Calculated properties

| Formula | Symmetry | Functional | Remark | Result |
|---|---|---|---|---|
| tetragonal LiGdSn2 | P4/mmm | r2SCAN | - | magnetic moment 0.00 μB per formula unit |
| monoclinic Mn4P3 | C2/m | r2SCAN | - | net moment 0.00 μB/formula unit |
| rhombohedral ScMgMn6Ge5 | R3m | r2SCAN | - | total magnetic moment 0.00 μB per formula unit |
| trigonal Fe4Ge3 | P-3m1 | r2SCAN | - | magnetic moment per formula unit 0.00 μB |
| orthorhombic La2NbSiN5 | Ima2 | r2SCAN | - | M_tot per f.u. 0.00 Bohr magnetons |
| rhombohedral Co2Ni3 | R-3m | PBEsol | - | M_tot per f.u. 5.29 Bohr magnetons |
| monoclinic Ti3Se4 | C2/m | r2SCAN-L | doubtful | magnetic moment 0.19 μB/formula unit |
| SrPbSi5N8 | Pmn21 | HSE06 | - | total spin moment 0.00 μB per formula unit |
| monoclinic RhSeSO8 | Cm | HLE16 | another spin order may be lower | total magnetic moment 1.00 μB per formula unit |
| cubic UNi4Cu | F-43m | r2SCAN | - | net moment 0.83 μB/formula unit |
| tetragonal CsPdF4 | P4/mbm | r2SCAN | - | total magnetic moment 0.00 μB/formula unit |
| monoclinic TlPuO4 | P21/c | r2SCAN | - | total spin moment 0.00 μB/formula unit |
| orthorhombic FeCo2Pd | Pmmm | r2SCAN | another spin order may be lower | net moment per formula unit 6.87 μB |
| orthorhombic Co7Pt | Immm | r2SCAN | another spin order may be lower | total magnetic moment 13.78 μB/formula unit |
| tetragonal MnCu4S5 | I-4 | r2SCAN | doubtful: the smearing may have much effect on the result; other calculations of this phase find no net moment | magnetic moment 1.09 μB per formula unit |
| Cu4AsTe3 | Cmm2 | r2SCAN | - | magnetic moment 0.00 μB/formula unit |